Calculated properties

At the PBEsol level, SrCaGe (P4/nmm) shows a unit cell volume of 183.9 Å³, a number of atoms in the cell of 6 and a volume per atom of 30.64 Å³. According to r2SCAN, Cr<sub>2</sub>Rh<sub>6</sub>Pd (C2/m, #12) has a unit cell volume (18 atoms) of 249.3 Å³. At the r2SCAN level, AuReO<sub>4</sub> (Cmcm, #63) shows a unit cell volume (24 atoms) of 404.6 Å³. According to r2SCAN, Ag<sub>7</sub>Al<sub>3</sub> (C2/m, #12) has a unit cell volume of 330.5 Å³ and a number of formula units Z of 2. At the r2SCAN level, NaMnB<sub>2</sub>O<sub>5</sub> (C2/c, #15) shows a unit cell volume of 375.8 Å³ and a number of atoms in the cell of 36. According to SevenNet-l3i5 (machine-learned potential), Ni<sub>2</sub>Pt<sub>4</sub>Ge<sub>3</sub> (Amm2, #38) has a unit cell volume (Z = 2) of 269.4 Å³. At the PBEsol level, CuCo7 (P-6m2) shows a unit cell volume (Z = 1) of 83.78 Å³. According to r2SCAN, NbRh<sub>2</sub>Pd (P4/mmm, #123) has a unit cell volume of 58.84 Å³ and a number of atoms in the cell of 4. At the r²SCAN+rVV10 level, CdSn<sub>2</sub>I<sub>4</sub>Br<sub>2</sub> (C2/m, #12) shows a unit cell volume (18 atoms) of 668.5 Å³. At the r2SCAN level, Ba2PdZn4Ge3 (P-4m2) shows a unit cell volume (10 atoms) of 212.8 Å³. At the PBEsol level, RuCo<sub>2</sub>Ga (Fm-3m, #225) shows a unit cell volume of 193.5 Å³, a number of formula units Z of 4 and a volume per atom of 12.10 Å³. According to PET-OMAD-S+D3(BJ) (machine-learned potential), In<sub>2</sub>ScN<sub>3</sub> (Cmc2<sub>1</sub>, #36) has a unit cell volume of 353.8 Å³ and a number of formula units Z of 4. At the r2SCAN level, Cd<sub>3</sub>Hf<sub>5</sub>O<sub>13</sub> (R-3, #148) shows a unit cell volume (hexagonal axes, Z = 6) of 1599 Å³. According to r2SCAN, Rb2Ca(SeO3)2 (R-3m) has a unit cell volume (hexagonal axes) of 582.1 Å³, a number of atoms in the cell of 33 and a volume per atom of 17.64 Å³. At the r2SCAN level, Mo<sub>6</sub>ReRh (Pm-3, #200) shows a unit cell volume (8 atoms) of 123.0 Å³. According to PET-OMat-S (machine-learned potential), MgCoO<sub>2</sub> (R-3m, #166) has a unit cell volume (hexagonal axes) of 116.2 Å³, a number of formula units Z of 3 and a volume per atom of 9.683 Å³.